{"compound": "orthorhombic Ga3CuNd2", "space_group": "Imm2, orthorhombic", "method": "PBEsol", "shear modulus [GPa]": 37, "Young's modulus [GPa]": 97}
{"compound": "hexagonal Hf2YB6", "space_group": "P6/mmm, hexagonal", "method": "r2SCAN", "shear modulus [GPa]": 221, "Young's modulus [GPa]": 499, "negative ratio of transverse to axial strain": 0.13, "ρ [g cm⁻³]": 8.92, "bulk modulus under hydrostatic loading [GPa]": 223, "universal anisotropic index": 0.12}
{"compound": "Ta3Pd3Te14", "space_group": "P21/m", "method": "r2SCAN+rVV10", "shear modulus [GPa]": 18, "Young's modulus [GPa]": 46}
{"compound": "cubic AlZnPtRu", "space_group": "F-43m, cubic", "method": "r2SCAN", "shear modulus [GPa]": 109, "Young's modulus [GPa]": 280, "negative ratio of transverse to axial strain": 0.28, "ρ [g cm⁻³]": 11.9, "bulk modulus under hydrostatic loading [GPa]": 215, "universal anisotropic index": 0.10}
{"compound": "trigonal GaCu2La3O9", "space_group": "P-3c1, trigonal", "method": "r2SCAN+U", "shear modulus [GPa]": 76, "Young's modulus [GPa]": 199}
{"compound": "alpha-bismuth(I) iodide", "space_group": "C2/m, monoclinic", "method": "r2SCAN+rVV10", "shear modulus [GPa]": 7.3, "Young's modulus [GPa]": 18.9, "negative ratio of transverse to axial strain": 0.30, "ρ [g cm⁻³]": 6.93, "bulk modulus under hydrostatic loading [GPa]": 14.4, "universal anisotropic index": 3.8}
{"compound": "hexagonal Al9Fe2Ba", "space_group": "P6/mmm, hexagonal", "method": "r2SCAN", "shear modulus [GPa]": 49}
{"compound": "hexagonal MnTl3O4", "space_group": "P6_3, hexagonal", "method": "r2SCAN+U", "shear modulus [GPa]": 8, "Young's modulus [GPa]": 19}
{"compound": "monoclinic PtCuSe4", "space_group": "P2/m, monoclinic", "method": "r2SCAN", "shear modulus [GPa]": 26.4, "Young's modulus [GPa]": 63.8, "negative ratio of transverse to axial strain": 0.21, "ρ [g cm⁻³]": 7.64, "bulk modulus under hydrostatic loading [GPa]": 26.8, "universal anisotropic index": 2.4}
{"compound": "rhombohedral Zn6Mn", "space_group": "R-3m, rhombohedral", "method": "r2SCAN", "shear modulus [GPa]": 41.3, "Young's modulus [GPa]": 107, "negative ratio of transverse to axial strain": 0.29, "ρ [g cm⁻³]": 7.14, "bulk modulus under hydrostatic loading [GPa]": 86.1, "universal anisotropic index": 1.3}
{"compound": "triclinic C14H20CoCuN4O12", "space_group": "P-1, triclinic", "method": "r2SCAN+rVV10", "shear modulus [GPa]": 7.4, "Young's modulus [GPa]": 20.1, "negative ratio of transverse to axial strain": 0.36, "ρ [g cm⁻³]": 2.01, "bulk modulus under hydrostatic loading [GPa]": 21.7, "universal anisotropic index": 4.7}
{"compound": "monoclinic Sc12C5S7", "space_group": "P2/m, monoclinic", "method": "r2SCAN", "shear modulus [GPa]": 94, "Young's modulus [GPa]": 226}